Computed values

Calculations on rhombohedral HgMg6Se3Te4 (space group R3m) with r²SCAN+SOC (remark: doubtful: it includes the strain energy of another functional's geometry) yield a formation enthalpy of -1.07 eV per atom. Calculations on rhombohedral MgSe (space group R-3m) with r²SCAN+rVV10 yield a formation enthalpy of -1.33 eV per atom. Measurements on MgSe (phase not stated) find a formation enthalpy of -272.9 kJ/mol. With r²SCAN+rVV10, we obtain for tetragonal Ga2Zn3Cu4 (space group P4/mmm) a formation enthalpy of -0.10 eV per atom. Calculations on rhombohedral La2Se3 (space group R-3c) with HSE yield a formation enthalpy of -2.23 eV per atom. In experiments on La2Se3 (cubic, I-43d), the formation enthalpy is -933 kJ/mol (298 K). With r²SCAN+rVV10, we obtain for tetragonal Cd4MgTe5 (space group I-4m2) a formation enthalpy of -0.62 eV per atom. Calculations on monoclinic GaTlSe2 with LAK yield a formation enthalpy of -0.74 eV per atom. With r²SCAN+rVV10, we obtain for monoclinic AuAgSiSe3 (space group P21/c) a formation enthalpy of -0.24 eV per atom. Calculations on In2Ge2Te5 (space group P1) with r²SCAN+rVV10 yield a formation enthalpy of -0.21 eV per atom. With r²SCAN+rVV10, we obtain for CaPb5Br12 (space group C2/m) a formation enthalpy of -1.23 eV per atom. Calculations on a disordered solid solution of Ta0.75V0.25 (space group Im-3m) with r²SCAN yield a formation enthalpy of 0.04 eV per atom. With rev-vdW-DF2, we obtain for cubic NiAgMo6 (space group Pm-3) a formation enthalpy of 0.23 eV per atom. Calculations on tetragonal ZnCd2MgTe4 (space group I-42m) with r²SCAN yield a formation enthalpy of -0.68 eV per atom. With GGA-PBEsol, we obtain for rhombohedral Sn3O (space group R32) a formation enthalpy of -0.42 eV per atom. With r²SCAN, we obtain for Pt7Sn3 (space group C2/m) a formation enthalpy of -0.36 eV per atom. Calculations on monoclinic AlPd6Sr2Si (space group C2/m) with r²SCAN yield a formation enthalpy of -0.69 eV per atom. With MACE-MPA-0+D3(BJ) (machine-learned potential), we obtain for monoclinic Ga3In5P4As4 (space group Cm) a formation enthalpy of -0.23 eV per atom. Calculations on Ca5As3 (space group P63/mcm) with r²SCAN+rVV10 yield a formation enthalpy of -1.32 eV per atom. Calculations on Heusler InMnCu2 with optB88-vdW yield a formation enthalpy of 0.09 eV per atom. With r²SCAN+rVV10, we obtain for rhombohedral Eu2SeI2 (space group R-3m) a formation enthalpy of -2.03 eV per atom. With r²SCAN+rVV10, we obtain for SrSn5Se6 (space group C2/m) a formation enthalpy of -0.74 eV per atom. Calculations on orthorhombic Al2PtRh (space group Cmmm) with HSE yield a formation enthalpy of -1.22 eV per atom. With GGA-PBEsol, we obtain for tetragonal NiVBaP2 (space group I-4m2) a formation enthalpy of -0.94 eV per atom. With HSE, we obtain for monoclinic Co2La2O5 (space group C2/c) a formation enthalpy of -2.55 eV per atom. Calculations on Ba2AsO3N (space group Pnma) with r²SCAN yield a formation enthalpy of -2.07 eV per atom. Calculations on Cs4Th3PuS8 (space group R-3m) with r²SCAN+rVV10 yield a formation enthalpy of -1.95 eV per atom. Calculations on monoclinic PdFeAs6 (space group C2/m) with r²SCAN yield a formation enthalpy of -0.22 eV per atom. With PBEsol+D3(BJ), we obtain for orthorhombic Ga4Zn2InMgBa2 (space group C222) a formation enthalpy of -0.40 eV per atom. Calculations on orthorhombic Fe4O5 (space group Cmcm) with r²SCAN+U yield a formation enthalpy of -1.54 eV per atom. With r²SCAN, we obtain for cubic InAuPdHf (space group F-43m) a formation enthalpy of -0.59 eV per atom. Calculations on monoclinic PuBe2CsF8 (space group C2) with r²SCAN+U yield a formation enthalpy of -3.66 eV per atom. With r²SCAN+rVV10, we obtain for CsSrNbS4 (space group P21/m) a formation enthalpy of -1.67 eV per atom. Calculations on hexagonal Cu4NiCa (space group P-6m2) with r²SCAN yield a formation enthalpy of -0.12 eV per atom.